Calculated properties

Crystal, Space group, Case, Theory, Remark, Result
Y6Zr21C26 (yttrium zirconium carbide), "Fm-3m, #225", -, PBEsol, -, shear modulus 140 GPa; Young's modulus 342 GPa
Ba2AgIn2, C2/m, -, r2SCAN, -, unscreened plasma energy of free electrons 2.12 eV; least unscreened plasma energy over polarisations 1.94 eV; lowest plasmon 9.16 eV; plasmonic quality −ε1/ε2 at 633 nm 0.13; sunlight absorbed by an opaque piece 46 %; daylight through a 10 nm film 37 %
MgAg2SiTe4, "I-42m, #121", -, r2SCAN and r2SCAN+rVV10, -, static permittivity 9.8
α-BIBO, "C2, #5", -, PBEsol, -, isotropic shear modulus 25.7 GPa; isotropic Young's modulus 65.0 GPa; isotropic Poisson's ratio 0.265; elastic constant C11 188 GPa; elastic constant C12 65.4 GPa; elastic constant C13 63.3 GPa
In4Sn3O12 (indium tin oxide), "P1, #1", holes, r2SCAN + spin-orbit coupling, "The holes are so heavy that they may hop rather than move in bands, which the calculation assumes", Seebeck coefficient at 300 K (doping 1e+18 per cm³) 768 μV/K; Seebeck coefficient at 300 K (doping 1e+19 per cm³) 570 μV/K; Seebeck coefficient at 300 K (doping 1e+20 per cm³) 372 μV/K; Seebeck coefficient at 300 K (doping 1e+21 per cm³) 175 μV/K
ordered ZnSe0.2S0.8, "I-4m2, #119", -, HSE06, -, theoretical least direct gap 3.05 eV; theoretical band gap with spin-orbit coupling 2.99 eV
Y-Pt-In compound Y3Pt8In, "R3m, #160", -, r2SCAN, -, mean interband ε2 from 800 to 2500 nm 33
thortveitite-type Mn2P2O7, C2/m, "(010) surface, ending in Mn over 2 O", r2SCAN+U, -, moment within spheres of topmost atoms (Mn) 4.10 μB